DFT results

With r²SCAN+rVV10 and r²SCAN, we obtain for RbBiSiS₄ in P2₁/c, #14 an average longitudinal optical (LO) phonon energy of 23 meV.

With r2SCAN, we obtain for YAl₂N₃ in Cmc2₁, #36 an average longitudinal optical (LO) phonon energy of 77 meV.

With r2SCAN, we obtain for Mg₂TaN₃ in C2/c, #15 an average longitudinal optical (LO) phonon energy of 75 meV.